DFT results

formula, space group, system, functional, remark, result
HfV2MoO6, R3, "point defect Ta_V (site 1 of 2), substituted fraction x = 1/8", vdW-DF-C09, doubtful, net μ_spin per cell 8 Bohr magnetons; maximum local spin moment 2.058 Bohr magnetons
NiWO4, P2/c, "point defect Sb_Ni, substituted fraction x = 1/4", r²SCAN, not the ground state, net μ_spin per cell 5 Bohr magnetons; maximum local spin moment 1.607 Bohr magnetons
cubic quadruple perovskite LaMn7O12, -, "neutral point defect V_Mn (4-fold site), supercell of 40 atoms", HSE12, -, net μ_spin per cell 49 Bohr magnetons; maximum local spin moment 3.681 Bohr magnetons
Cd2Zn3O5, R-3m, "point defect Mn_Zn (site 1 of 2), substituted fraction x = 1/12", r2SCAN+rVV10, "doubtful: the moment doesn't fit the electron count, so bands are partly filled on this k-mesh", net μ_spin per cell 4.829 Bohr magnetons; maximum local spin moment 4.242 Bohr magnetons
double perovskite Ca2NiWO6, -, "point defect Pt_Ni, substituted fraction x = 1/4", r²SCAN, -, net μ_spin per cell 6 Bohr magnetons; maximum local spin moment 1.681 Bohr magnetons
tialite (Al2TiO5), -, "point defect Te_Al, substituted fraction x = 1/12", GGA-PBEsol, "doubtful: the moment doesn't fit the electron count, so bands are partly filled on this k-mesh", net μ_spin per cell 0.523 Bohr magnetons; maximum local spin moment 0.318 Bohr magnetons
Ba2LaRuO6, P-1, "Co substituting for Ru, 1 in 4", r2SCAN+rVV10, not the ground state, net μ_spin per cell 11 Bohr magnetons; maximum local spin moment 1.805 Bohr magnetons
Sr4GeSeI2, P2/m, "neutral I vacancy (site 2 of 2), 32-atom cell", GGA-PBEsol, -, net μ_spin per cell 0.995 Bohr magnetons; maximum local spin moment 0.033 Bohr magnetons
WN2, Fd-3m, "Nb substituting for W, 1 in 8", LDA, doubtful, net μ_spin per cell 0.002 Bohr magnetons; maximum local spin moment 0.000 Bohr magnetons
In4Ga2P5As, Cm, "neutral point defect V_In (site 1 of 4), supercell of 36 atoms", LDA, "doubtful: the moment doesn't fit the electron count, so bands are partly filled on this k-mesh", net μ_spin per cell 0.889 Bohr magnetons; maximum local spin moment 0.507 Bohr magnetons
FrAt, Pm-3m, "neutral At vacancy, 32-atom cell", HSE, doubtful, net μ_spin per cell 1 Bohr magnetons